At the HSE06 with spin–orbit coupling level, 3R-gallium(II) selenide shows a undoped Seebeck coefficient (a, 900 K) of -797 μV/K and a undoped Seebeck coefficient (c, 900 K) of 530 μV/K. According to r2SCAN+U, LiTi8O16 (space group P1) has a nearest neighbours (Li–O) of 1.84 Å and a nearest neighbours (Ti–O) of 1.85 Å. According to SevenNet-l3i5 (machine-learned potential), HfWMn4 (space group F-43m) has a shear modulus (Hill average) of 31.49 GPa, a Young's modulus (Hill average) of 90.33 GPa, an elastic constant C11 of 276.8 GPa, an elastic constant C12 of 204.5 GPa, an elastic constant C44 of 28.73 GPa and a Poisson's ratio (Hill average) of 0.434. At the PET-MAD-S 1.6 (machine-learned potential) level, orthorhombic TaCuAuAgTe₄ (space group P222) (remark: without LO-TO splitting) shows a highest zone-center phonon frequency of 208 cm-1. At the r²SCAN level, SrSe2O5 (space group P-1) (at 600 K) shows a frequency below which heat is carried (50%) of 35 cm-1 and a frequency below which heat is carried (90%) of 142 cm-1. At the r²SCAN level, orthorhombic Fe₅Mn (space group Cmmm) shows a states at the Fermi level of 0.76 per eV per atom. According to r2SCAN+rVV10, tetragonal FeBaC (space group P4/nmm) has a states at the Fermi level per eV per atom of its element (Ba 5d) of 0.86, a states at the Fermi level per eV per atom of its element (Fe 3d) of 0.70 and a states at the Fermi level per eV per atom of its element (C 2p) of 0.11. According to r²SCAN, La2Rh4AgSb3 (space group P-4m2) has a bulk modulus of 125 GPa. According to r2SCAN+rVV10, monoclinic CsH₄I₃ (space group C2/m) has a hole density of states mass of 2.0 m_e, an effective density of valence states at 300 K of 6.9e+19 per cm³ and a distance to the next valence band of 0.31 eV. According to r²SCAN, a (210)-oriented surface of orthorhombic YDS (space group Pnma) (top layer O, then O and O) has an outer atoms move out from slab middle (O) of -0.14 Å. According to r²SCAN, a (010)-oriented surface of orthorhombic Pt₃B (space group Imm2) (top layer a half layer of PtB, then Pt) has a tensile surface stress averaged over directions of 1.4 N/m. At the r²SCAN level, monoclinic strontium germanate (space group P2₁/c) shows a nearest neighbours (Ge–O) of 1.71 Å and a nearest neighbours (Sr–O) of 2.44 Å.